Calculated properties

MgV13O18 (P1), gap: own, wavelength: 227, thickness: 500 / r²SCAN+U with independent particles and r²SCAN+U's gap, at long wavelengths / zero-frequency IPA refractive index n(0): 2.96 / Δn(ω→0) in the IPA: 0.697